Calculated properties

Q: What does r2SCAN give for orthorhombic Sc3Ir in No. 71?
A: The reflectance at 450 nm is 43 %, the reflectance at 550 nm is 49 %, the reflectance at 633 nm is 51 % and the reflectance at 650 nm is 51 %.

Task: estimate the r2SCAN result for cubic TaNbMo2 in No. 216.
Answer: reflectance at 450 nm 59 %, reflectance at 550 nm 60 %, reflectance at 633 nm 60 % and reflectance at 650 nm 61 %

Q: What does r2SCAN give for tetragonal La2TiIr3P4 in No. 115?
A: The reflectance at 450 nm is 43 %, the reflectance at 550 nm is 45 %, the reflectance at 633 nm is 40 % and the reflectance at 650 nm is 40 %.

Task: estimate the r2SCAN result for hexagonal Sr5Rh3 in No. 193.
Answer: reflectance at 450 nm 46 %, reflectance at 550 nm 45 %, reflectance at 633 nm 47 % and reflectance at 650 nm 49 %

Q: What does r2SCAN give for rhombohedral CuPt4S8 in No. 166?
A: The reflectance at 450 nm is 43 %, the reflectance at 550 nm is 40 %, the reflectance at 633 nm is 40 % and the reflectance at 650 nm is 40 %.

Q: What does r2SCAN give for orthorhombic FeCo7 in No. 65?
A: The reflectance at 450 nm is 55 %, the reflectance at 550 nm is 64 %, the reflectance at 633 nm is 64 % and the reflectance at 650 nm is 64 %.

Q: What does r2SCAN give for PrRuSi2 in P21/m?
A: The reflectance at 450 nm is 41 %, the reflectance at 550 nm is 44 %, the reflectance at 633 nm is 42 % and the reflectance at 650 nm is 42 %.

Q: What does r2SCAN give for monoclinic MgAu2In in No. 10?
A: The reflectance at 450 nm is 84 %, the reflectance at 550 nm is 83 %, the reflectance at 633 nm is 83 % and the reflectance at 650 nm is 82 %.

Q: What does r2SCAN give for cubic Au7Ge in No. 225?
A: The reflectance at 450 nm is 53 %, the reflectance at 550 nm is 66 %, the reflectance at 633 nm is 79 % and the reflectance at 650 nm is 81 %.

Task: estimate the r2SCAN result for WCoPt2 in I4/mmm.
Answer: reflectance at 450 nm 60 %, reflectance at 550 nm 57 %, reflectance at 633 nm 57 % and reflectance at 650 nm 57 %

Q: What does r²SCAN+rVV10 give for rhombohedral SrGa2Sb2 in No. 166?
A: The reflectance at 450 nm is 50 %, the reflectance at 550 nm is 45 %, the reflectance at 633 nm is 44 % and the reflectance at 650 nm is 43 %.

Q: What does r2SCAN give for tetragonal BaPd9Ge2 in No. 141?
A: The reflectance at 450 nm is 58 %, the reflectance at 550 nm is 59 %, the reflectance at 633 nm is 60 % and the reflectance at 650 nm is 60 %.

Task: estimate the r2SCAN result for tetragonal V2FeCo9 in No. 123.
Answer: reflectance at 450 nm 61 %, reflectance at 550 nm 63 %, reflectance at 633 nm 68 % and reflectance at 650 nm 68 %

Q: What does r2SCAN give for MgTa5C6 in C2/m?
A: The reflectance at 450 nm is 35 %, the reflectance at 550 nm is 38 %, the reflectance at 633 nm is 41 % and the reflectance at 650 nm is 42 %.

Q: What does r²SCAN+rVV10 give for tetragonal Y5SnTe4 in No. 87?
A: The reflectance at 450 nm is 30 %, the reflectance at 550 nm is 34 %, the reflectance at 633 nm is 30 % and the reflectance at 650 nm is 29 %.

Q: What does r2SCAN give for tetragonal Zr2MoZn in No. 123?
A: The reflectance at 450 nm is 51 %, the reflectance at 550 nm is 48 %, the reflectance at 633 nm is 48 % and the reflectance at 650 nm is 49 %.

Task: estimate the r²SCAN+rVV10 result for monoclinic MnVS4 in No. 10.
Answer: reflectance at 450 nm 37 %, reflectance at 550 nm 37 %, reflectance at 633 nm 37 % and reflectance at 650 nm 36 %

Q: What does r2SCAN give for tetragonal WFeNi2 in No. 139?
A: The reflectance at 450 nm is 59 %, the reflectance at 550 nm is 56 %, the reflectance at 633 nm is 57 % and the reflectance at 650 nm is 56 %.

Task: estimate the r2SCAN result for orthorhombic La3Rh2Ga9 in No. 71.
Answer: reflectance at 450 nm 55 %, reflectance at 550 nm 58 %, reflectance at 633 nm 54 % and reflectance at 650 nm 55 %

Q: What does r2SCAN give for orthorhombic ScZr3Ni2 in No. 26?
A: The reflectance at 450 nm is 49 %, the reflectance at 550 nm is 52 %, the reflectance at 633 nm is 56 % and the reflectance at 650 nm is 56 %.

Q: What does r2SCAN give for orthorhombic Ni2RhTe4 in No. 74?
A: The reflectance at 450 nm is 51 %, the reflectance at 550 nm is 52 %, the reflectance at 633 nm is 52 % and the reflectance at 650 nm is 53 %.

Q: What does r2SCAN give for cubic ScPtAuIn in No. 216?
A: The reflectance at 450 nm is 34 %, the reflectance at 550 nm is 46 %, the reflectance at 633 nm is 69 % and the reflectance at 650 nm is 72 %.

Q: What does r2SCAN give for cubic La3AcH8 in No. 221?
A: The reflectance at 450 nm is 15 %, the reflectance at 550 nm is 38 %, the reflectance at 633 nm is 37 % and the reflectance at 650 nm is 35 %.

Task: estimate the r2SCAN result for tetragonal BaIrZn2Sn in No. 123.
Answer: reflectance at 450 nm 42 %, reflectance at 550 nm 39 %, reflectance at 633 nm 42 % and reflectance at 650 nm 42 %

Q: What does r2SCAN give for trigonal copper gallium selenide in No. 156?
A: The reflectance at 450 nm is 31 %, the reflectance at 550 nm is 29 %, the reflectance at 633 nm is 28 % and the reflectance at 650 nm is 28 %.

Task: estimate the r2SCAN result for Sc5Rh6Cu in Immm.
Answer: reflectance at 450 nm 39 %, reflectance at 550 nm 48 %, reflectance at 633 nm 54 % and reflectance at 650 nm 56 %

Q: What does r2SCAN give for hexagonal PrPdSb in No. 194?
A: The reflectance at 450 nm is 38 %, the reflectance at 550 nm is 44 %, the reflectance at 633 nm is 51 % and the reflectance at 650 nm is 52 %.

Q: What does r2SCAN give for trigonal YScCu2Ga2 in No. 164?
A: The reflectance at 450 nm is 39 %, the reflectance at 550 nm is 47 %, the reflectance at 633 nm is 57 % and the reflectance at 650 nm is 59 %.

Task: estimate the r2SCAN result for rhombohedral CuAu12Al6 in No. 148.
Answer: reflectance at 450 nm 68 %, reflectance at 550 nm 71 %, reflectance at 633 nm 72 % and reflectance at 650 nm 72 %

Q: What does r2SCAN give for MoRu3P2 in Pmc21?
A: The reflectance at 450 nm is 54 %, the reflectance at 550 nm is 59 %, the reflectance at 633 nm is 60 % and the reflectance at 650 nm is 59 %.

Task: estimate the r2SCAN result for orthorhombic Sr3Mg3Ag8 in No. 71.
Answer: reflectance at 450 nm 75 %, reflectance at 550 nm 78 %, reflectance at 633 nm 79 % and reflectance at 650 nm 79 %

Q: What does r2SCAN give for tetragonal Mn2RhPt in No. 139?
A: The reflectance at 450 nm is 64 %, the reflectance at 550 nm is 65 %, the reflectance at 633 nm is 60 % and the reflectance at 650 nm is 59 %.